Compound, Symmetry, Theory, Minimum optical phonon frequency ω_min at the Γ point (imaginary modes negative) [cm-1]
Cs2MgGeS4, No. 121, BLYP+D3, 28.31